Calculated properties

Crystal & Space group & Method & Negative ratio of transverse to axial strain & Crystal density [g/cm³] & Modulus of hydrostatic compression [GPa] \\
\hline
Y₂Pd₃AuSn₄ & P4̄m2, #115 & r2SCAN meta-GGA & 0.41 & 8.85 & 98.5 \\